| Compound | Symmetry | System | Theory | Substitution energy E<sub>sub</sub> [eV] |
|---|---|---|---|---|
| Rh5InAl4 | P4/mmm | Zn substituting for Al (site 1 of 2), 1 in 16 | DFT-r2SCAN | 1.1 |
| χ-WCo<sub>3</sub> | - | Sn on the Co site (SnCo), 1 in 18 | DFT-PBEsol | 1.8 |